DFT-PBEsol run on PbSn₅S₆ (space group C2/m) finished: mean S–neighbor distance (6 nearest neighbors) = 2.884 Å